First-principles data

Task: estimate the r2SCAN+rVV10 result for Mn₂CaO₄ (Ama2, orthorhombic).
Answer: conventional cell volume (28 atoms) 296.0 Å³ and volume per atom 10.57 Å³

Q: What does PBE give for GeO₂ (I4̄3m, cubic)?
A: The conventional cell volume (36 atoms) is 745.6 Å³.

Task: estimate the r2SCAN+U result for CuBiO₂ (P2₁/m, monoclinic).
Answer: volume of the unit cell (Z = 2) 136.7 Å³

Q: What does PBEsol give for ZnBeS₂ (P4̄m2, tetragonal)?
A: The volume of the unit cell is 66.18 Å³, the number of formula units Z is 1 and the volume per atom is 16.55 Å³.

Task: estimate the r2SCAN result for Y2PtZrO6 (Cm).
Answer: volume of the conventional unit cell 270.2 Å³ and number of formula units Z 2

Task: estimate the r2SCAN result for Sr6(O2)7 (P-1).
Answer: unit cell volume (Z = 1) 293.6 Å³

Task: estimate the r2SCAN+rVV10 result for SrTlO₂Br (P2₁/m, monoclinic).
Answer: volume of the conventional unit cell 242.7 Å³ and number of formula units Z 2

Q: What does r2SCAN give for CaLi₂F₄ (I4/mmm, tetragonal)?
A: The cell volume V is 294.3 Å³ and the number of formula units Z is 4.

Task: estimate the r2SCAN result for Li2MgSi (P-43m).
Answer: cell volume V 255.8 Å³ and number of atoms in the cell 16

Q: What does PBE give for PtBaTe (P6₃mc, hexagonal)?
A: The volume of the conventional unit cell (Z = 2) is 192.5 Å³.

Q: What does PBEsol give for AgInS (R3̄m, rhombohedral)?
A: The unit cell volume (hexagonal axes, Z = 12) is 849.2 Å³ and the volume per atom is 23.59 Å³.

Task: estimate the PET-MAD-S 1.6 (machine-learned potential) result for InAgZr (Cmcm, orthorhombic).
Answer: unit cell volume 243.3 Å³ and number of formula units Z 4

Task: estimate the SevenNet-0 (machine-learned potential) result for ZnAlBSe4 (I-4).
Answer: cell volume 316.6 Å³ and number of formula units Z 2

Q: What does PBE give for FeMgO₂ (Pmmm, orthorhombic)?
A: The unit-cell volume is 39.41 Å³ and the number of formula units Z is 1.

Q: What does PET-OMAD-S (machine-learned potential) give for tetragonal TiPbO₃ (P4mm, tetragonal)?
A: The unit cell volume (5 atoms) is 63.18 Å³.

Q: What does PBE+U give for EuLi₂Si₆O₁₄ (C2, monoclinic)?
A: The unit cell volume (46 atoms) is 532.2 Å³.